Computed values

With r2SCAN+rVV10, we obtain for an As-on-S substitution (As_S) (next to 1 Bi and 2 In) in InBi2S4I (space group #12) (1 in 24) (remark: doubtful: it includes the strain energy of another functional's geometry) a substitution energy of 2.2 eV.

Calculations on a Ca-on-Pt substitution (Ca_Pt) in Pt-Cu-Al compound Pt2CuAl (space group #123) (1 in 16) with DFT (PBEsol) yield a substitution energy of 1.9 eV.

Calculations on an Al-on-Cd substitution (Al_Cd) in Zn3CdSe2Te2 (space group #156) (1 in 4) with HSE06 hybrid DFT (remark: doubtful: it includes the strain energy of another functional's geometry) yield a substitution energy of 0.7 eV.

Calculations on a Pd-on-Ti substitution (Pd_Ti) in cubic Al3Ti (1 in 8) with HSE06 hybrid DFT yield a substitution energy of 0.1 eV.

Calculations on an Au-on-Zn substitution (Au_Zn) (site 3 of 3) in ordered Hg0.4Zn0.6S (space group #8) (1 in 9) with r2SCAN meta-GGA yield a substitution energy of 2.9 eV.

Calculations on an As-on-Ga substitution (As_Ga) in vanadium gallium carbide (V2GaC) (space group #194) (1 in 8) with DFT-LDA (remark: doubtful: it includes the strain energy of another functional's geometry) yield a substitution energy of 0.1 eV.

With DFT (PBEsol), we obtain for Cd substituting for Ag in Au3Ag2Sn2 (space group C2/m) (1 in 8) a substitution energy of -0.1 eV.

With r2SCAN-L, we obtain for a Pt-on-Cd substitution (Pt_Cd) in wurtzite-stannite CdCu2SiS4 (1 in 4) (remark: doubtful: it includes the strain energy of another functional's geometry) a substitution energy of 2.2 eV.

With r2SCAN+D3(BJ)-ATM, we obtain for a Sn-on-Ti substitution (Sn_Ti) in γ-CuTi-type AgTi (1 in 16) a substitution energy of -0.2 eV.

Calculations on a Se-on-Te substitution (Se_Te) (site 1 of 3) in Hg2Cd2STe3 (space group #25) (1 in 12) with vdW-DF2 (remark: doubtful: it includes the strain energy of another functional's geometry) yield a substitution energy of -0.2 eV.

With r2SCAN meta-GGA, we obtain for Mn substituting for Co in Cr2Rh9Co (space group P4/mmm) (1 in 4) a substitution energy of -1.2 eV.

Calculations on an I-on-Br substitution (I_Br) (site 1 of 3) in potassium copper bromide (K2CuBr3) (space group #62) (1 in 24) with DFT (PBEsol) yield a substitution energy of 0.5 eV.

With SevenNet-l3i5 (machine-learned potential), we obtain for a Pt-on-Ni substitution (Pt_Ni) in Co-Pd-Ni compound CoPd2Ni (space group #187) (1 in 9) a substitution energy of -0.5 eV.

Calculations on B substituting for Si (site 5 of 8) in Si8Ge3Sn5 (space group P1) (1 in 16) with r2SCAN meta-GGA yield a substitution energy of 0.8 eV.

With PET-MAD-S 1.6 (machine-learned potential), we obtain for a S-on-C substitution (S_C) (next to 6 V) in niobium vanadium carbide (NbVC) (space group #156) (1 in 12) a substitution energy of 0.0 eV.

Calculations on a Se-on-F substitution (Se_F) in K3H2F (space group #71) (1 in 5) with SevenNet-0 (machine-learned potential) yield a substitution energy of 3.8 eV.

With PET-OMat-S (machine-learned potential), we obtain for a Pb-on-Nb substitution (Pb_Nb) in niobium telluride (Nb3Te4) (space group #176) (1 in 12) a substitution energy of 2.3 eV.

Calculations on an I-on-Te substitution (I_Te) (5-fold site) in barium tin telluride (Ba2SnTe3) (space group #2) (1 in 18) with DFT (PBEsol) (remark: doubtful) yield a substitution energy of 0.0 eV.

Calculations on a Pd-on-Ir substitution (Pd_Ir) (next to 4 Ir, 6 Ta and 2 W) in Ta-W-Ir compound Ta3WIr4 (space group #47) (1 in 16) with HSE06 hybrid DFT yield a substitution energy of 0.7 eV.

Calculations on a Rh-on-Co substitution (Rh_Co) in cobalt palladium phosphide (CoPdP) (space group #129) (1 in 8) with r2SCAN+rVV10 yield a substitution energy of -0.1 eV.

Calculations on Sn substituting for Bi in a sheet of SiBiTe3 (1 in 6) with PET-OMat-S+D3(BJ) (machine-learned potential) yield a substitution energy of 0.1 eV.

Calculations on a Ge-on-Al substitution (Ge_Al) in iron aluminum silicide (Fe2Al3Si) (space group #227) (1 in 12) with DFT (PBEsol) yield a substitution energy of 0.7 eV.

With DFT (PBEsol), we obtain for a Cd-on-In substitution (Cd_In) in yttrium indium oxide (Y3InO) (space group #221) (1 in 8) a substitution energy of 0.4 eV.

Calculations on a Co-on-Zn substitution (Co_Zn) in Sr-Au-Zn-Sn compound SrAu2ZnSn (space group #119) (1 in 5) with DFT (PBEsol) yield a substitution energy of 1.3 eV.

Calculations on a Ti-on-Sn substitution (Ti_Sn) in paolovite (SnPd2) (1 in 8) with PET-MAD-S 1.6 (machine-learned potential) yield a substitution energy of -0.4 eV.

With TM, we obtain for Y substituting for Ra in RaSrHfSnO6 (space group F-43m) (1 in 4) (remark: doubtful: it includes the strain energy of another functional's geometry) a substitution energy of 2.3 eV.

Calculations on a Bi-on-Te substitution (Bi_Te) (4-fold site) in scandium telluride (Sc2Te3) (space group #2) (1 in 18) with vdW-DF3-opt1 (remark: doubtful: it includes the strain energy of another functional's geometry) yield a substitution energy of 1.9 eV.

With r2SCAN meta-GGA, we obtain for In substituting for Ga (3-fold site) in FeGa3 (space group P42/mnm) (1 in 24) a substitution energy of 0.5 eV.

Calculations on a W-on-Sr substitution (W_Sr) in rocksalt SrO (1 in 16) with vdW-DF-cx (remark: doubtful: it includes the strain energy of another functional's geometry) yield a substitution energy of 7.2 eV.

Calculations on Zn substituting for Ru in CsCl-type RuSi (space group Pm-3m) (1 in 16) with BEEF-vdW (remark: doubtful: it includes the strain energy of another functional's geometry) yield a substitution energy of 3.3 eV.

Calculations on a Cl-on-Te substitution (Cl_Te) in potassium platinum telluride (K2PtTe2) (space group #12) (1 in 14) with DFT (PBEsol) (remark: doubtful: this method may have relaxed the cell to another structure than the given one) yield a substitution energy of -0.1 eV.

With DFT (PBEsol), we obtain for Ge substituting for Mn (site 1 of 2) in Mn4CrSe8 (space group R-3m) (1 in 8) a substitution energy of 0.5 eV.